{"formula": "ZrCo6SiGe5", "sg": "P6mm", "xc": "PET-OMat-S (machine-learned potential)", "cell volume (13 atoms) [Å³]": 170.0}
{"formula": "MnCsI3", "sg": "P6_3/mmc", "xc": "DFT-PBEsol", "unit cell volume [Å³]": 364.4, "number of atoms in the cell": 10}
{"formula": "Pd6CsTe2", "sg": "P4/mmm", "xc": "r2SCAN+rVV10", "conventional cell volume (9 atoms) [Å³]": 198.2}
{"formula": "KPdNiF5", "sg": "Imma", "xc": "PBE+U", "conventional cell volume [Å³]": 487.0, "number of formula units Z": 4}
{"formula": "ordered Ge0.5Sn0.5O2", "sg": "P2_1/m", "xc": "DFT-PBEsol", "volume of the conventional unit cell [Å³]": 145.8, "number of atoms in the cell": 12}
{"formula": "AlAgScY", "sg": "F-43m", "xc": "DFT-r2SCAN", "unit cell volume [Å³]": 352.6, "number of atoms in the cell": 16}
{"formula": "Ca4SiS2", "sg": "Cmcm", "xc": "DFT-r2SCAN", "unit cell volume (28 atoms) [Å³]": 739.5, "volume per atom [Å³]": 26.41}
{"formula": "Al3Ga3NAs5", "sg": "Pm", "xc": "GFN1-xTB (tight binding)", "cell volume V (12 atoms) [Å³]": 247.4, "volume per atom [Å³]": 20.62}
{"formula": "Fe4VHf3", "sg": "P4/mmm", "xc": "DFT-r2SCAN", "remark": "doubtful", "volume of the conventional unit cell (8 atoms) [Å³]": 120.2}
{"formula": "GaHg2AgSe4", "sg": "I-42m", "xc": "DFT-PBEsol", "unit cell volume [Å³]": 425.6, "number of atoms in the cell": 16}
{"formula": "CuAlSe2", "sg": "P3m1", "xc": "DFT (LDA)", "unit cell volume [Å³]": 83.54, "number of formula units Z": 1, "volume per atom [Å³]": 20.88}
{"formula": "OsFeO4", "sg": "P-42_1m", "xc": "r2SCAN+U", "unit-cell volume (12 atoms) [Å³]": 127.8}
{"formula": "Al2NiHf6", "sg": "Ama2", "xc": "DFT-r2SCAN", "volume of the conventional unit cell (36 atoms) [Å³]": 701.3, "volume per atom [Å³]": 19.48}
{"formula": "Ga3N2As", "sg": "P3m1", "xc": "DFT-HSE06", "unit cell volume [Å³]": 175.9, "number of formula units Z": 2, "volume per atom [Å³]": 14.66}
{"formula": "Al2BeGeN4", "sg": "Pc", "xc": "DFT-HSE06", "cell volume V (Z = 2) [Å³]": 156.5}
{"formula": "ScCuS2", "sg": "I-42d", "xc": "rVV10", "cell volume (Z = 4) [Å³]": 342.8}
{"formula": "MoTa5N6", "sg": "P-6m2", "xc": "DFT-PBEsol", "cell volume (Z = 1) [Å³]": 126.5, "volume per atom [Å³]": 10.54}
{"formula": "GaIrFeTi", "sg": "F-43m", "xc": "DFT-r2SCAN", "cell volume (Z = 4) [Å³]": 211.3}
{"formula": "TiSe", "sg": "Pnma", "xc": "SevenNet-0 (machine-learned potential)", "unit cell volume [Å³]": 140.8, "number of formula units Z": 4}
{"formula": "PbInZn4Hf6", "sg": "I4/mmm", "xc": "DFT-PBEsol", "unit-cell volume [Å³]": 450.7, "number of formula units Z": 2}
{"formula": "PdIrGeSi", "sg": "Pmn2_1", "xc": "r2SCAN+rVV10", "volume of the conventional unit cell [Å³]": 119.9, "number of atoms in the cell": 8}
{"formula": "Cu2Li", "sg": "P6/mmm", "xc": "DFT-PBE", "unit cell volume [Å³]": 38.12, "number of atoms in the cell": 3}
{"formula": "CaRuRhC2", "sg": "I-4m2", "xc": "DFT-PBEsol", "volume of the unit cell (Z = 2) [Å³]": 137.1}
{"formula": "BaSnP2O8", "sg": "C2/m", "xc": "CHGNet 0.3.0+D3(BJ) (machine-learned potential)", "unit-cell volume (24 atoms) [Å³]": 339.1, "volume per atom [Å³]": 14.13}